Computed values

crystal	space group	system	functional	remark	result
monoclinic Co$_2$GeP	P2$_1$/c	-	r2SCAN meta-GGA	-	resistivity–mean free path product along the worst axis 79.1 ×10⁻¹⁶ Ω m²
triclinic C$_{10}$H$_{12}$N$_4$O$_5$	P$\bar{1}$	-	r²SCAN+rVV10	-	density of states effective mass for electrons 6.3 m_e; effective density of states in the conduction band at 300 K 4e+20 per cm³; energy separation between the two lowest conduction bands 0.00 eV; effective mass of holes 15 m_e; hole density-of-states effective mass 18 m_e; N$_V$ (300 K) 1.9e+21 per cm³
LaMn6Ga2Sn4	P6/mmm	-	r2SCAN meta-GGA	-	d$_{NN}$(Mn–Ga) 2.66 angstrom; nearest-neighbour Sn–Sn distance 2.84 angstrom; d$_{NN}$(Mn–Sn) 2.91 angstrom; d$_{NN}$(La–Sn) 3.10 angstrom
tetragonal LaBi$_2$O$_4$Cl	P4/mmm	-	r2SCAN meta-GGA	-	E above hull 0.0 meV per atom; atomisation energy per atom 4.82 eV per atom; mass density 7.62 g/cm^3; heat of formation with spin-orbit effects included -2.066 eV per atom
tetragonal Zr$_2$Si$_2$TeSe	P4mm	-	r2SCAN meta-GGA	-	lowest zone-center optical phonon frequency (negative if imaginary) 83.57 1/cm
CoRu2	P-3m1	-	r2SCAN meta-GGA	-	mass density 11.33 g/cm^3; decomposition energy (negative if stable) 108 meV per atom; atomisation energy per atom 5.67 eV per atom; DOS at the Fermi level 0.85 per eV per atom
(110)-oriented tetragonal CrAu$_4$ surface	I4/m	outermost layer Au, subsurface Au and Cr	r2SCAN meta-GGA	-	displacement of surface gold atoms away from the middle of the slab -0.16 angstrom
tetragonal La$_2$Ir$_3$CuAs$_4$	P$\bar{4}$m2	193Ir Mössbauer spectroscopy	r2SCAN meta-GGA	-	average Mössbauer isomer shift (IS) referenced to iridium metal -0.18 mm/s
tetragonal TiZn$_2$Al	P4/mmm	-	OFR2	-	D(E) averaged from about 0.2 eV below to about 0.2 eV above E$_F$ 0.375 states/eV per atom; avg. Fermi velocity v$_F$ 5.236 10⁵ m/s
cubic Ba$_2$CdReO$_6$	Fm$\bar{3}$m	-	r2SCAN meta-GGA	-	electric field gradient V$_{zz}$ at Ba -2.24 ×10²¹ V/m²; η$_Q$(Ba) 0.00; modulus of the barium nuclear quadrupole coupling e²Qq/h 12.8 MHz; highest Ba NQR frequency 6.39 MHz; electric field gradient V$_{zz}$ at Cd -0.51 ×10²¹ V/m²; η$_Q$(Cd) 0.00
orthorhombic CuTaVS$_4$	Imma	-	r2SCAN meta-GGA	-	Drude plasma energy ħΩ_p 1.55 eV; RMS Fermi velocity 2.20 ×10⁵ m/s; resistivity–mean free path product (ρλ) 50.2 ×10⁻¹⁶ Ω m²; smallest principal plasma frequency 0.96 eV; highest plasma frequency ω$_p$ in any direction 1.92 eV; ρλ along the most favorable axis 36.5 ×10⁻¹⁶ Ω m²
W(110) (Pm$\bar{3}$n) contact on ZrS$_3$(001) (P2$_1$/m)	-	-	r²SCAN+rVV10 with HSE06 band edges	this method failed a lab check: a barrier's change between two metals on one substrate	electron injection barrier -0.01 eV; hole injection barrier 1.98 eV
trigonal ZnSnTeO$_6$	P$\bar{3}$1c	-	r²SCAN shifted to the HSE06 gap	-	n$_o$(589 nm) 2.00; n (E ∥ c, λ = 589 nm) 1.94
(10$\bar{1}$0)-oriented hexagonal CaCdSn surface	P$\bar{6}$2m	outermost layer half a plane of Cd, subsurface CaCdSn	r2SCAN meta-GGA	-	vacuum work function 3.7 eV
orthorhombic CeIr$_2$B$_2$	Fddd	-	r2SCAN meta-GGA	-	R(450 nm) 44 %; R(550 nm) 38 %; R(633 nm) 38 %; R(650 nm) 39 %
Sc3MgAu4	R-3m	-	r2SCAN meta-GGA	-	bulk modulus K 106 GPa
tetragonal Al$_2$CTe	I$\bar{4}$2d	-	r2SCAN meta-GGA	-	powder d$_{eff}$ 18.7 pm/V; largest nonlinear optical coefficient d with fundamental and second harmonic polarised in the same direction 25.5 pm/V; Miller δ 0.047 pm/V
monoclinic FeSi$_3$	P2$_1$/m	-	r2SCAN meta-GGA	metallic, and in good metals electrons carry most of the heat	B/G ratio 1.46; longitudinal elastic wave velocity (v$_l$) 8.34 km/s; v$_t$ 4.99 km/s; mean acoustic wave velocity 5.52 km/s; Debye temperature T$_D$ 688 K; minimum lattice thermal conductivity 1.8 W/(m·K)
cubic ScCoPdSn	F$\bar{4}$3m	-	r2SCAN meta-GGA	-	Fermi-level DOS projected onto Sc 3d orbitals (per eV per Sc atom) 0.52; Fermi-level DOS projected onto Co 3d orbitals (per eV per Co atom) 0.33; Fermi-level DOS projected onto Pd 4d orbitals (per eV per Pd atom) 0.20; Fermi-level DOS projected onto Sn 5s orbitals (per eV per Sn atom) 0.020; Fermi-level DOS projected onto Sn 5p orbitals (per eV per Sn atom) 0.28
La2NiO4	Cmce	-	PBEsol+U	-	ω$_{LO}$,max 671 1/cm
hexagonal Zn$_4$TeS$_3$	P6$_3$mc	-	GGA-PBEsol	-	calculated band gap 1.6 eV
orthorhombic Na$_2$GeO$_3$	Cmc2$_1$	-	r2SCAN meta-GGA	-	electric field gradient V$_{zz}$ at Na -0.50 ×10²¹ V/m²; η$_Q$(Na) 0.77; modulus of the sodium nuclear quadrupole coupling e²Qq/h 1.25 MHz; highest Na NQR frequency 0.684 MHz; electric field gradient V$_{zz}$ at Ge -12.0 ×10²¹ V/m²; η$_Q$(Ge) 0.79
rhombohedral FeCo$_3$Au$_3$	R3m	-	EAM (force field)	-	lowest zone-center optical phonon frequency (negative if imaginary) 34.70 1/cm
cubic NaRa$_2$O$_6$Br	Fm$\bar{3}$m	-1% biaxial strain in the (001) plane	PET-MAD-S 1.6+D3(BJ) (machine-learned potential)	-	strain-induced change in total energy 1.461 meV per atom; average in-plane stress (tensile positive) -1.634 GPa